Calculated properties

We ran DFT (r2SCAN) on K3 O8 V1 in I-42m and found that its hole effective mass mh* in the (001) plane is 4.0 m₀ and its hole mass parallel to the c-axis is 34 m₀.
We ran OFR2 on In3Ga4AlAs8 in Pm (+2% biaxial strain in the (010) plane) and found that its mean atomic volume is 25.2 A^3/atom.
When beta-PbF2 is calculated with rVV10, the modulus of elasticity in shear (isotropic) is 22.5 GPa, the effective isotropic Young modulus Y is 61.3 GPa, the Poisson's ratio (polycrystalline average) is 0.362, the stiffness matrix element C11 is 107 GPa, the stiffness matrix element C12 is 57.2 GPa and the stiffness matrix element C13 is 57.2 GPa. Experiment gives it a shear modulus of 22.97 GPa (fluorite, 300 K, Hill average of single-crystal elastic constants, ultrasonic pulse), a Young's modulus of 60.6 GPa (β), a Poisson's ratio of 0.33 (β), a C11 of 88.8 GPa (fluorite, single crystal) and a C12 of 46.63 GPa (cubic, single crystal, 298 K).
We ran DFT (r2SCAN) on Al1 Hf4 P1 in I422 and found that its plasma energy ħω_p is 2.87 eV, its vF,rms is 4.23 ×10⁵ m/s, its figure of merit ρ0λ is 26.5 ×10⁻¹⁶ Ω m², its minimum plasma frequency is 2.54 eV, its ħω_p (max) is 3.42 eV and its best-axis ρλ is 18.3 ×10⁻¹⁶ Ω m².